crystal & space group & method & result \\
\hline
La5Si4 & C2/m & DFT-r2SCAN & unit cell volume (Z = 2) 487.4 Å³ \\
uranyl sulphate (UO2(SO4)) & C2/m & r2SCAN+rVV10 & unit cell volume 469.4 Å³; number of atoms in the cell 32 \\
CdZn4S4Te & R3m & Stillinger-Weber (force field) & unit cell volume (hexagonal axes) 678.9 Å³; number of formula units Z 3; volume per atom 22.63 Å³ \\
WAg2Cu & Pmmm & DFT-HSE06 & unit cell volume 62.70 Å³; number of atoms in the cell 4 \\
hcp aluminium & - & OFR2 & unit cell volume 31.90 Å³; number of atoms in the cell 2; volume per atom 15.95 Å³ \\
Cu4GeO4 & I4_1/a & DFT-r2SCAN & unit cell volume 492.1 Å³; number of atoms in the cell 36 \\
Ho2Pd2SbTe & P-4m2 & DFT-r2SCAN & unit cell volume 141.3 Å³; number of formula units Z 1 \\
In3Al2As5 & Imm2 & DFT-r2SCAN & unit cell volume 520.8 Å³; number of formula units Z 2; volume per atom 26.04 Å³ \\
Ir3Sn2Pb & R32 & DFT-r2SCAN & unit cell volume (hexagonal axes, Z = 6) 718.2 Å³ \\
CeFeSi & P4/nmm & MACE-MPA-0 (machine-learned potential) & unit cell volume (6 atoms) 108.0 Å³ \\
HfTiCoIr & F-43m & DFT-r2SCAN & unit cell volume 249.4 Å³; number of atoms in the cell 16 \\
LiTi2C & Cm & DFT-r2SCAN & unit cell volume 122.7 Å³; number of formula units Z 2 \\
YRu2Si2 & I4/mmm & SevenNet-0 (machine-learned potential) & unit cell volume (10 atoms) 168.3 Å³ \\
monocalcium silicate (CaSiO3) & R-3c & MACE-MPA-0 (machine-learned potential) & unit cell volume (hexagonal axes) 423.5 Å³; number of formula units Z 6 \\
Al5Ga3As8 & Pmm2 & DFT-PBEsol & unit cell volume (16 atoms) 365.5 Å³ \\
TiAs2Se2S3 & C2 & vdW-DF-cx & unit cell volume 352.6 Å³; number of atoms in the cell 16 \\
L10 AuCu & P4/mmm & DFT-PBEsol & unit cell volume 28.34 Å³; number of formula units Z 1; volume per atom 14.17 Å³ \\
Ba4InPu3O12 & P-1 & r2SCAN+U & unit cell volume 326.6 Å³; number of atoms in the cell 20; volume per atom 16.33 Å³ \\
NbMo2Se6 & Cm & r2SCAN+D3(BJ) & unit cell volume (Z = 2) 373.6 Å³; volume per atom 20.75 Å³ \\
Ni3O2 & R-3m & PET-MAD-S 1.6 (machine-learned potential) & unit cell volume (hexagonal axes) 161.9 Å³; number of atoms in the cell 15 \\
RuPt & Pm-3m & DFT-PBEsol & unit cell volume 29.02 Å³; number of formula units Z 1 \\
AuIn4 & C2/m & DFT-PBEsol & unit cell volume 240.8 Å³; number of atoms in the cell 10; volume per atom 24.08 Å³ \\
CsRbZrTe3 & Pbcm & DFT-r2SCAN & unit cell volume (Z = 4) 1064 Å³; volume per atom 44.32 Å³ \\
ScTiFeCo & F-43m & DFT-r2SCAN & unit cell volume (16 atoms) 224.8 Å³; volume per atom 14.05 Å³ \\
CsCl-type LiPd & Pm-3m & revPBE & unit cell volume (2 atoms) 27.82 Å³; volume per atom 13.91 Å³ \\
PtFe2 & C2/m & DFT-PBE & unit cell volume 160.9 Å³; number of atoms in the cell 12; volume per atom 13.41 Å³ \\
AlSb & F-43m & r2SCAN+D3(BJ) & unit cell volume (Z = 4) 232.0 Å³ \\
BaMn2PN & Cmcm & DFT-r2SCAN & unit cell volume (Z = 4) 374.8 Å³ \\
In2Al4N3As3 & P3m1 & N12 & unit cell volume 209.4 Å³; number of atoms in the cell 12 \\
Ca4SeTe3 & Cmmm & DFT-PBEsol & unit cell volume 476.1 Å³; number of formula units Z 2 \\
D022 titanium trialuminide & I4/mmm & DFT-r2SCAN & unit cell volume 125.2 Å³; number of atoms in the cell 8 \\
Cs2Te5 & C2/m & DFT-r2SCAN & unit cell volume 611.8 Å³; number of formula units Z 2; volume per atom 43.70 Å³ \\